First-principles data

When Hg3ZnSTe3 (space group R3m) is calculated with DFT-r2SCAN, the lowest optical-branch frequency at the BZ center (negative for an imaginary mode) is 15.00 cm⁻¹.
We ran r2SCAN+rVV10 on K2Cu2NpTe4 (space group C2/m) and found that its average Bader volume of K is 22.1 Å3, its average Bader volume of Cu is 15.9 Å3, its average Bader volume of Np is 21.8 Å3 and its average Bader volume of Te is 42.2 Å3.
We ran DFT-r2SCAN on Ta3Cr8Al (space group P3m1) and found that its shear modulus is 92.5 GPa, its elastic modulus is 246 GPa, its Poisson coefficient is 0.33, its D_calc is 10.2 g/cm3, its inverse volume compressibility is 244 GPa and its universal anisotropy factor AU is 0.11.
We ran r2SCAN+D3(BJ) on CaMg2Se3 (space group Immm) and found that its ΔEf is -1.75 eV per atom.
When MnTaO4 (space group C2/m) is calculated with r2SCAN+U, the me* along b is 1.3 m_e and the electron effective mass along the c axis is 3.0 m_e.
When YPt2Al5 (space group Immm) is calculated with DFT-r2SCAN, the C11 is 184 GPa, the C12 is 82.0 GPa, the C13 is 67.2 GPa, the C22 is 189 GPa, the C23 is 96.4 GPa and the C33 is 205 GPa.
When P-site C in BeSnAsP (space group I2_12_12_1) (at the defect's most favorable μ limit) is calculated with r2SCAN with HSE06 band edges, the formation energy in the 0 charge state with the Fermi level at the valence band maximum is 2.84 eV and the formation energy in the -1 charge state with the Fermi level at the valence band maximum is 2.87 eV.
When electrons in the conduction band of zincblende ZnTe is calculated with HSE06 with spin–orbit coupling, the max. power factor/τ (T = 300 K) is 11 ×10¹⁰ W/(m K² s), the max. power factor/τ (T = 600 K) is 39 ×10¹⁰ W/(m K² s) and the max. power factor/τ (T = 900 K) is 85 ×10¹⁰ W/(m K² s).